{"formula": "tetragonal FeHf2", "sg": "No. 140", "xc": "r2SCAN + spin-orbit coupling", "magnetic anisotropy energy density [MJ/m³]": -1.19, "magnetic anisotropy energy (MAE) [meV per magnetic atom]": -0.40}
{"formula": "tetragonal PdRh2Ni", "sg": "No. 123", "xc": "r2SCAN + spin-orbit coupling", "magnetic anisotropy energy density [MJ/m³]": 2.30, "magnetic anisotropy energy (MAE) [meV per magnetic atom]": 0.26, "anisotropy field [T]": 7.8, "magnetic hardness parameter √(K/(μ₀M_s²))": 2.29, "theoretical (BH)_max [kJ/m³]": 110, "spin magnetization μ₀M [T]": 0.74}
{"formula": "Rb3ScCr2Se6", "sg": "C2/m", "xc": "r2SCAN + spin-orbit coupling", "magnetic anisotropy energy density [MJ/m³]": 0.014, "magnetic anisotropy energy (MAE) [meV per magnetic atom]": 0.013, "spin magnetization μ₀M [T]": 0.23}
{"formula": "tetragonal FeW4Ta5", "sg": "No. 123", "xc": "r2SCAN + spin-orbit coupling", "magnetic anisotropy energy density [MJ/m³]": 2.20, "magnetic anisotropy energy (MAE) [meV per magnetic atom]": 2.2}
{"formula": "triclinic C10H12FeN6O2PdS4", "sg": "No. 2", "xc": "r2SCAN + spin-orbit coupling", "magnetic anisotropy energy density [MJ/m³]": 0.28, "magnetic anisotropy energy (MAE) [meV per magnetic atom]": 0.76}